DFT results

Y2RuPd (#123) | r2SCAN | hull distance 0.0 meV atom⁻¹ | cohesive energy per atom 5.33 eV/atom | density of states at the Fermi level 0.34 per eV per atom | Sommerfeld parameter γ from the bare DOS at EF 3.24 mJ/(mol K²) | ρ 7.83 g/cm^3
Sr3Ge2B6O16 (#2) | r2SCAN | isochoric heat capacity CV at T = 50 K 62 J/(mol K) | isochoric heat capacity CV at T = 100 K 159 J/(mol K) | isochoric heat capacity CV at T = 200 K 302 J/(mol K) | isochoric heat capacity CV at T = 298 K 405 J/(mol K) | isochoric heat capacity CV at T = 600 K 564 J/(mol K) | isochoric heat capacity CV at T = 1000 K 629 J/(mol K)
Ba4PuNb3O12 (#229) | r2SCAN | hull distance 43 meV atom⁻¹ | cohesive energy per atom 6.38 eV/atom | density of states at the Fermi level 0.26 per eV per atom | Sommerfeld parameter γ from the bare DOS at EF 12.2 mJ/(mol K²) | ρ 7.08 g/cm^3 | formation energy E_f calculated with spin–orbit coupling (SOC) -3.141 eV/atom
Zr2TiCN2 (#156), +3.6% shear strain between [0001] and [1-100] | PBEsol+DMFT | Sommerfeld coefficient 4.914 mJ/(mol K²)
PtCr2O8 (#12) | r2SCAN+rVV10, harmonic, at constant volume | harmonic heat capacity at 298 K by r2SCAN 190 J/(mol K)
Ti5SiB2 (#140) | r2SCAN | hull distance 45 meV atom⁻¹ | cohesive energy per atom 5.74 eV/atom | density of states at the Fermi level 0.67 per eV per atom | Sommerfeld parameter γ from the bare DOS at EF 12.64 mJ/(mol K²) | ρ 4.47 g/cm^3
MgCdCo2Ni2In2 (P-4m2), at 6 GPa | PBEsol+DMFT | Sommerfeld coefficient 23.192 mJ/(mol K²)
MoPd5Zn4 (P4/mmm) | r2SCAN | hull distance 48 meV atom⁻¹ | cohesive energy per atom 3.66 eV/atom | density of states at the Fermi level 0.30 per eV per atom | Sommerfeld parameter γ from the bare DOS at EF 7.2 mJ/(mol K²) | ρ 10.47 g/cm^3
SrLa8Co4 (I4/m) | r2SCAN | hull distance 86 meV atom⁻¹ | cohesive energy per atom 3.98 eV/atom | density of states at the Fermi level 0.87 per eV per atom | Sommerfeld parameter γ from the bare DOS at EF 26.8 mJ/(mol K²) | ρ 5.75 g/cm^3
Sn2SbO6 (#136) | r2SCAN | hull distance 108 meV atom⁻¹ | cohesive energy per atom 4.54 eV/atom | density of states at the Fermi level 0.23 per eV per atom | Sommerfeld parameter γ from the bare DOS at EF 4.95 mJ/(mol K²) | ρ 6.67 g/cm^3 | formation energy E_f calculated with spin–orbit coupling (SOC) -1.627 eV/atom
ZnPt3O8 (#166) | r2SCAN+rVV10 | phonon entropy at 50 K 22 J/(mol K) | phonon entropy at 100 K 60 J/(mol K) | phonon entropy at 200 K 143 J/(mol K) | phonon entropy at 298 K 220 J/(mol K) | phonon entropy at 600 K 396 J/(mol K) | phonon entropy at 1000 K 541 J/(mol K)
Y2Rh3AuHg2 (#47) | a learned potential, quasi-harmonic to first order, at constant pressure, without any electrons' part, on a structure that the potential relaxed and DFT didn't | heat capacity at constant pressure at 300 K by a learned potential 197.6 J/(mol K)